{"formula": "VCd₂Cl₆", "sg": "R3̄", "xc": "r²SCAN+U+rVV10", "me* (∥ ab) [m0]": 0.48, "effective electron mass in the c direction [m0]": 0.49}
{"formula": "CrAs", "sg": "Pnma", "xc": "PBE+U", "bulk modulus K [GPa]": 84}
{"formula": "SnPd₂Te₃", "sg": "P3̄m1", "xc": "DFT-HSE06", "computed energy band gap [eV]": 0.00}
{"formula": "NpCa₃Na₂S₆", "sg": "C2/m", "xc": "DFT-r2SCAN", "absolute value of the spin moment μS at the Np site (SOC included) [μB]": 2.79}
{"formula": "Sb₂O₃F₃", "sg": "R32", "xc": "DFT-r2SCAN", "crystallographic density Dx [g cm⁻³]": 5.01, "E_compound − E_competing phases [meV/atom]": 143, "cohesive energy per atom [eV/atom]": 3.81, "Fermi-level density of states [per eV per atom]": 0.13}
{"formula": "ordered Hf₀.₅Zr₀.₅PS", "sg": "Imm2", "xc": "DFT-r2SCAN", "ε1 at 633 nm": 13, "imaginary part of the dielectric constant at a wavelength of 633 nm": 4.1}
{"formula": "wurtzite GaN", "sg": "P63mc", "case": "P on N's site next to Sn on Ga's site", "xc": "DFT-HSE06", "complex binding energy (positive if bound) for Fermi energy at the valence band edge [eV]": -0.28, "complex binding energy (positive if bound) for Fermi energy at mid-gap [eV]": -0.12, "complex binding energy (positive if bound) for Fermi energy at the conduction band edge [eV]": -0.12, "complex binding energy (positive if bound) for neutral pair from neutral constituents [eV]": -0.12}
{"formula": "LiHSe", "sg": "P-1", "case": "on the lattice of InHSe", "xc": "rVV10", "computed minimum vertical band gap [eV]": 1.317}
{"formula": "CsClO₃", "sg": "R3m", "xc": "DFT-r2SCAN", "electron density-of-states effective mass [m0]": 2.5, "300 K effective density of conduction-band states NC [cm⁻³]": 1e+20, "gap to the next-higher conduction band [eV]": 0.00, "mh* [m0]": 4.1, "effective hole mass for density of states calculations [m0]": 4.3, "valence-band effective DOS at 300 K [cm⁻³]": 2.3e+20}
{"formula": "HfZrAsP", "sg": "R3m", "xc": "r²SCAN+rVV10", "density of states within about 0.2 eV of the Fermi energy [states/eV per atom]": 0.137}
{"formula": "YP₅", "sg": "P2₁/m", "case": "Hf_Y defect, 1 out of 6", "xc": "DFT-r2SCAN", "substitution energy E_sub [eV]": 1.67}
{"formula": "InSr₅Ge₂", "sg": "I4/mcm", "case": "(112) face, terminated by half a layer of Sr, with Sr beneath", "xc": "DFT-r2SCAN", "work function φ [eV]": 2.36}
{"formula": "CuGa₀.₃₇₅B₀.₆₂₅S₂", "sg": "I4̄2d", "case": "randomly mixed alloy", "xc": "DFT-r2SCAN", "energy of mixing [meV/atom]": 32.4, "regular solution parameter Ω [eV per shared site]": 0.553, "crystallographic density Dx [g cm⁻³]": 4.25, "volume expansion relative to Vegard's rule [%]": 0.1}
{"formula": "hcp Zr", "case": "shear strain of +4.5% between the [112̄0] and [0001] directions", "xc": "rev-vdW-DF2", "density of states within about 0.2 eV of the Fermi energy [states/eV per atom]": 1.101, "mean Fermi velocity ⟨vF⟩ [10⁵ m/s]": 2.987, "strain energy [meV/atom]": 3.038, "shearing stress [GPa]": 0.966}
{"formula": "double perovskite SmSr₂SbO₆", "case": "N_O defect, 4e Wyckoff site, (x, y, z) = (0.27, 0.69, 0.04)", "xc": "r²SCAN with HSE06 band edges", "emission FWHM at 300 K for electron capture in charge state 0 [eV]": 0.64}
{"formula": "low quartz (SiO₂)", "case": "(v_O–S_O) defect complex", "xc": "DFT-HSE06", "metastable E(+/0) - E_VBM [eV]": 1.71, "metastable E_CBM - E(+/0) [eV]": 6.07}
{"formula": "MgSeO₄", "sg": "Cmcm", "case": "v_O defect", "xc": "the study of a defect in HSE06 (with r²SCAN's lattice and size correction)", "donor ionisation energy EC − ED calculated with HSE06 [eV]": 4.81, "HSE06 depth of the defect's deepest level from the nearer band edge [eV]": 0.74}
{"formula": "Co₂Ba₂P₂N", "sg": "C2/m", "xc": "DFT-r2SCAN", "Ba 5d partial density of states at the Fermi level per eV per Ba atom": 0.091, "Co 3d partial density of states at the Fermi level per eV per Co atom": 0.32, "P 3p partial density of states at the Fermi level per eV per P atom": 0.17, "N 2p partial density of states at the Fermi level per eV per N atom": 0.10}
{"formula": "Ca₄As₂S", "sg": "I4̄2d", "xc": "r²SCAN+rVV10", "volume per atom [Å3/atom]": 24.2}
{"formula": "Pt₆RhMo", "sg": "C2/m", "xc": "DFT-r2SCAN", "Fermi-level DOS including spin-orbit effects [per eV per atom]": 0.90}
{"formula": "CrIr4", "sg": "I4/m", "xc": "DFT-r2SCAN", "Fermi-level DOS including spin-orbit effects [per eV per atom]": 0.81, "spin-orbit-corrected cohesive energy E_coh [eV/atom]": 5.96}
{"formula": "SnS", "case": "nanosheet, lattice fixed to that of SnSe", "xc": "DFT (LDA)", "CBM effective mass [m0]": 0.21}
{"formula": "V₃GaZn₂O₁₁", "sg": "P1̄", "xc": "r²SCAN shifted to the HSE06 gap", "static refractive index n(0)": 2.10, "high-frequency dielectric constant": 4.41, "index of refraction at 589 nm": 2.17, "optical anisotropy Δn in the long-wavelength limit": 0.088, "Δn at 589 nm": 0.097, "reciprocal dispersive power": 22}
{"formula": "IrSc₂CoO₈", "sg": "Cmmm", "xc": "r²SCAN+U", "fraction of incident sunlight absorbed by an opaque specimen [%]": 66, "luminous transmittance T_lum for a 10 nm thin film [%]": 49, "spectral width of the hyperbolic regime [eV]": 0.00, "⟨ε2^inter⟩ (800–2500 nm)": 8.2}
{"formula": "AlCo₆Mn₅", "sg": "Cmmm", "xc": "DFT-r2SCAN", "bulk modulus K [GPa]": 204}
{"formula": "Ti3AlC4", "sg": "Pm-3m", "case": "at 300 K", "xc": "DFT-r2SCAN", "3rd-order/2nd-order force ratio in percent for thermal displacements with classical statistics": 11, "percentage contribution of four-phonon processes to the scattering of heat-carrying phonons": 5, "coherences' conductivity κC as a percentage of total lattice thermal conductivity": 1}
{"formula": "film of ZrMo₂(100) on LaPb₃(100)", "xc": "r²SCAN+rVV10", "ideal work of separation (W_sep) [J/m²]": 2.76, "d_min (film–substrate) [Å]": 2.84, "CPD [eV]": -0.67}
{"formula": "Rb₃OF", "sg": "C2/c", "xc": "r²SCAN+rVV10", "shortest Rb–O distance [Å]": 2.64, "shortest Rb–F distance [Å]": 2.70}
{"formula": "Fe2Al3Si", "sg": "Fd-3m", "case": "Ga substituting for Al, 1 in 12", "xc": "OFR2", "substitution energy E_sub [eV]": 0.45}
{"formula": "Zn₄Mg₃Te₇", "sg": "R3m", "xc": "AM05", "hole effective mass (harmonic mean over directions) [m0]": 0.287}
{"formula": "Li2SrSiO4", "sg": "P3121", "xc": "DFT-r2SCAN", "phonon free energy at 50 K [meV/atom]": 80, "phonon free energy at 100 K [meV/atom]": 79, "phonon free energy at 200 K [meV/atom]": 73, "phonon free energy at 298 K [meV/atom]": 60, "phonon free energy at 600 K [meV/atom]": -14, "phonon free energy at 1000 K [meV/atom]": -164}
{"formula": "Sc₂GeSe", "sg": "R3̄m", "xc": "DFT-r2SCAN", "⟨ε2^inter⟩ (800–2500 nm)": 15}